Calculated properties

V₄GeSiC₂ (No. 187)
functional: r²SCAN
ε2 at 0.5 eV excluding the intraband (Drude) term: 38
ε2 at 0.75 eV excluding the intraband (Drude) term: 37
ε2 at 1 eV excluding the intraband (Drude) term: 28
ε2 at 1.25 eV excluding the intraband (Drude) term: 47
ε2 at 1.5 eV excluding the intraband (Drude) term: 25
ε2 at 2 eV excluding the intraband (Drude) term: 19

kieserite-type FeSO₄·H₂O
functional: r2SCAN+U
E_hull: 0.0 meV per atom
crystallographic density Dx: 3.07 g/cm^3
experiment: density 3.08 g/cm³ (szomolnokite)

Ca2NbN3 (C2/c)
functional: r²SCAN
theoretical band gap: 1.4 eV

Gd₂MgIrO₆ (No. 14)
functional: r²SCAN
elastic tensor component C44: 92.9 GPa
elastic tensor component C55: 54.6 GPa
elastic tensor component C66: 92.1 GPa
elastic tensor component C15: -7.8 GPa
elastic tensor component C25: -4.6 GPa
elastic tensor component C35: 17.1 GPa

Gd3NCl6 (P-1)
functional: r2SCAN+U ΔSCF, scaled to measurement
est. first 4f-to-5d transition energy of Ce(III) in absorption: 3.02 eV

stannite Cu₂MnSnS₄ (No. 121), (001) surface, outermost layer a half-occupied layer of Cu, subsurface 2 S, from the bulk band edges
functional: r²SCAN
surface ionization potential: 5.0 eV

ScVB₄ (No. 71), on the lattice of ScTaB4
functional: HSE06
theoretical band gap: 0.0 eV

SrRu₂Ge₂ (No. 139)
functional: r²SCAN
450 nm reflectance: 40 %
550 nm reflectance: 41 %
633 nm reflectance: 40 %
650 nm reflectance: 41 %

Ni₅₁Ta₄₉ metallic glass
functional: r²SCAN
remark: a learned potential made the glass
mass density ρm: 13.8 g/cm^3

Au₈In₃ (No. 12)
functional: r²SCAN
Fermi-level density of states: 0.28 per eV per atom

SrAg10Al2 (Fmmm)
functional: r²SCAN
remark: metallic, and in good metals electrons carry most of the heat
K/G: 3.30
P-wave velocity VP: 3.79 km s⁻¹
vt: 1.76 km s⁻¹
average elastic wave velocity vm: 1.98 km s⁻¹
Debye temperature θD: 222 K
minimum lattice contribution to the thermal conductivity: 0.58 W m⁻¹ K⁻¹

YPt₂B₂C (No. 139)
functional: r²SCAN
ρλ along the worst axis: 12.5 ×10⁻¹⁶ Ω m²

Sn2GeS3 (Pmn21)
functional: r2SCAN+rVV10
formation energy per atom: -0.4 eV/atom

NiMn₂O₆ (No. 162)
functional: r2SCAN+U+rVV10 shifted to the HSE06 gap
photon energy hν at the 1 per micron onset of direct absorption: 2.88 eV
theoretical onset–gap separation (E_onset − E_gap): 0.20 eV
photon energy hν at the 10 per micron onset of direct absorption: 3.06 eV
direct absorption coefficient at 589 nm: 0.00 per μm
ideal solar cell efficiency for a 0.5 μm thick absorber with direct absorption only: 5.5 %

Ti₆CuSe₂ (No. 189)
functional: r²SCAN
ε2 at 3 eV excluding the intraband (Drude) term: 16
ε2 at 5 eV excluding the intraband (Drude) term: 7.1

Nb₆Mn₆Si₄BAs (No. 189)
functional: r²SCAN
formation energy per atom: -0.6 eV/atom

Ga₃B₄P₇ (No. 160)
functional: DSH
theoretical band gap: 1.0 eV

C7H4Cl2N4 (P21/c)
functional: r2SCAN+rVV10
E_hull: 359 meV per atom
crystal binding energy relative to isolated atoms: 4.93 eV/atom
crystallographic density Dx: 1.77 g/cm^3

α-CaCr₂O₄
functional: HSE06
theoretical band gap: 4.7 eV

Y₂Ru₄IrB₄ (No. 69), Ir-193 Moessbauer spectrometry
functional: r²SCAN
Ir isomer shift relative to Ir metal: 0.70 mm/s

largely disordered HfLu on amorphous HfO2 with 7 O/nm² between them
functional: r²SCAN
remark: a learned potential made the glass
vacuum work function of the separated metal slab: 3.237 eV

Nb4CrMoB4 (P4/m)
functional: r2SCAN+rVV10
formation energy per atom: -0.7 eV/atom

Ba₂Ga₃Sn (No. 69)
functional: r²SCAN
avg. Bader vol. (Ba): 30.1 Å^3
avg. Bader vol. (Ga): 28.3 Å^3
avg. Bader vol. (Sn): 37.5 Å^3

YN2 (C2/c)
functional: r²SCAN
crystallographic density Dx: 5.151 g/cm^3
average nearest-neighbour interatomic distance: 1.637 angstrom
a-axis length: 6.058 angstrom
b-axis lattice constant: 4.162 angstrom
c: 6.197 angstrom
β angle of the conventional unit cell: 105.2 °

La₂Ir₉B₆ (No. 191)
functional: r²SCAN
450 nm reflectance: 43 %
550 nm reflectance: 43 %
633 nm reflectance: 44 %
650 nm reflectance: 45 %

Ca₆HfO₈ (No. 225), lithium-on-calcium substitution (Li_Ca)
functional: r2SCAN with HSE06 band edges
remark: further charges may be stable
zero-phonon energy for electron capture at a centre of charge 0: 4.70 eV
reorganization energy for electron capture by the q = 0 defect: 1.19 eV
average vibrational quantum for electron capture by a centre of charge 0: 50 meV
HR factor S, lower limit (e⁻ capture, charge state 0): 24.1
classical barrier height Eb for radiationless electron capture at defect charge 0: 2.57 eV
emission peak energy for radiative electron capture in charge state 0: 3.50 eV

AgCrO₃F (No. 12)
functional: r²SCAN
formation energy per atom: -1.6 eV/atom

T′-phase Pr₂CuO₄, at 600 K
functional: r²SCAN
median velocity of phonons carrying heat along the best-conducting direction: 2.3 km s⁻¹
median heat-carrier lifetime in the most thermally conductive direction: 2.1 ps

C₉H₆O₇Sr (No. 2), conduction electrons
functional: r2SCAN+SOC
remark: The electrons are so heavy that they may hop rather than move in bands, which the calculation assumes
thermoelectric power (TEP) at 300 K with doping of 1e+18 per cubic centimetre: -688 uV/K
thermoelectric power (TEP) at 300 K with doping of 1e+19 per cubic centimetre: -490 uV/K
thermoelectric power (TEP) at 300 K with doping of 1e+20 per cubic centimetre: -291 uV/K
thermoelectric power (TEP) at 300 K with doping of 1e+21 per cubic centimetre: -84 uV/K

YRh₂Ga₂ (No. 129)
functional: HSE06
remark: doubtful: it includes the strain energy of another functional's geometry
formation energy per atom: -1.0 eV/atom

TbS₂ (No. 129)
functional: r²SCAN
ε2 at 0.5 eV excluding the intraband (Drude) term: 4.2
ε2 at 0.75 eV excluding the intraband (Drude) term: 1.2
ε2 at 1 eV excluding the intraband (Drude) term: 0.69
ε2 at 1.25 eV excluding the intraband (Drude) term: 0.73
ε2 at 1.5 eV excluding the intraband (Drude) term: 0.84
ε2 at 2 eV excluding the intraband (Drude) term: 0.97

Cs₃UBr₂Cl₆ (No. 12)
functional: r2SCAN+U
nearest-neighbour U–Cl distance: 2.52 angstrom
nearest-neighbour Cs–Cl distance: 3.50 angstrom
nearest-neighbour Cs–Br distance: 3.54 angstrom